Calculated properties

1. HgMg$_{2}$SeTe$_{2}$ (C222): r²SCAN volume of the unit cell 340.9 Å³, number of atoms in the cell 12
2. intermetallic Hf$_{2}$NiOs (Fm-3m): r²SCAN unit cell volume (16 atoms) 265.4 Å³, volume per atom 16.59 Å³
3. scandium gallium aluminum oxide ScGaAl$_{2}$O$_{6}$ (R3): PBE cell volume (hexagonal axes, Z = 3) 294.7 Å³, volume per atom 9.823 Å³
4. intermetallic Ca$_{6}$CuAg$_{2}$ (Immm): r²SCAN conventional cell volume 1102 Å³, number of formula units Z 4
5. MnS$_{2}$Se$_{4}$V$_{2}$ (R3m): r2SCAN+rVV10 unit cell volume (hexagonal axes) 534.3 Å³, number of atoms in the cell 27, volume per atom 19.79 Å³
6. CuSbS (Pnma): r²SCAN unit cell volume (12 atoms) 269.6 Å³
7. intermetallic LaCu$_{2}$Sn$_{3}$ (P6/mmm): r²SCAN cell volume 135.7 Å³, number of formula units Z 1
8. titanium vanadium oxide Ti$_{3}$VO$_{8}$ (Cm): PBE cell volume V (24 atoms) 288.1 Å³
9. Ba4ZrN4 (P-1): r²SCAN unit cell volume (18 atoms) 407.0 Å³
10. hexagonal zirconium monoxide: MACE-MPA-0 (machine-learned potential) unit cell volume (Z = 3) 78.85 Å³
11. Sr2PtAgAl4 (Amm2): r²SCAN volume of the unit cell 367.5 Å³, number of formula units Z 2
12. As$_{4}$BaGe$_{2}$Rh$_{2}$ (Pc): r²SCAN unit cell volume 399.4 Å³, number of atoms in the cell 18
13. cobalt(II) fluoride (CoF$_{2}$) (P-31m): r2SCAN+U unit cell volume (Z = 3) 103.0 Å³
14. InAlP2 (Cm): PET-OMat-S+D3(BJ) (machine-learned potential) volume of the unit cell 182.1 Å³, number of atoms in the cell 8, volume per atom 22.76 Å³
15. hafnium tantalum nitride HfTa$_{5}$N$_{6}$ (P-31m): PBE cell volume (Z = 1) 133.1 Å³, volume per atom 11.09 Å³
16. lithium vanadium fluoride LiVF$_{3}$ (R3c): PBE unit-cell volume (hexagonal axes) 339.3 Å³, number of formula units Z 6